First-principles data

At the DFT-HSE06 level, Ba2CdBr6 [P21/c] shows a computed band gap of 4.65 eV.

At the DFT-r2SCAN level, MnTeSe [F-43m] shows a largest spin moment within a sphere of 3.40 μB and a best other order less best altermagnet of -51 meV per magnetic atom.

At the PET-OMat-S (machine-learned potential) level, TiAl3Co4 [Im-3m] shows a shear modulus (Hill average) of 70.08 GPa, a Young's modulus (Hill average) of 185.1 GPa, a highest zone-centre vibration of the computed cell of 364.1 cm⁻¹, an energy of mixing from TiCo and AlCo in the Pm-3m structure of -23.56 meV/atom, a Poisson's ratio (Hill average) of 0.320 and a longitudinal speed of sound in a polycrystal of 6.482 km/s.

At the DFT-r2SCAN level, Ti7NiC5 [Cmcm] shows a mean interband ε2 from 800 to 2500 nm of 35.

According to DFT-r2SCAN, Sr3Ga2Al4 [C2/m] has an absorption of a small sphere in water (400 to 700 nm) of 13 μm²/μm³ and an absorption of a small sphere in water (700 to 1350 nm) of 4.2 μm²/μm³.

According to HSE06 with spin–orbit coupling, Mg9Si5 [P63/m] has a undoped Seebeck coefficient (600 K) of -56 μV/K.

At the DFT-r2SCAN level, Cs2Ge4O7 [P-3m1] shows a hole mass (in the ab plane) of 4.0 m_e and a hole mass (along c) of 35 m_e.

At the DFT-r2SCAN level, Cu2MgSiTe4 [I-42m] shows a density of 5.153 g/cm³, a mean distance to the nearest neighbour of 2.590 Å, a lattice constant a of 6.136 Å, a lattice constant c of 11.81 Å and a mean distance from the Mg site to its 4 nearest neighbours of 2.809 Å.

At the DFT-r2SCAN level, Sn6SiO8 [F-43m] shows a bulk modulus of 43 GPa.

At the DFT-r2SCAN level, Sr5CaZn6 [Cmmm] shows a computed band gap of 0.00 eV.

According to DFT-r2SCAN, HfVAl [Amm2] has a states at the Fermi level of 0.73 per eV per atom.

At the r2SCAN+rVV10 level, Pd2AuF6 [C2/m] shows a gap slope with pressure of -35.0 meV/GPa, a computed gap slope with log volume of 1.04 eV, a computed least direct gap slope with log volume of 0.46 eV, a log moment slope with log volume of 0.26 and a hydrostatic bulk modulus of 29.6 GPa.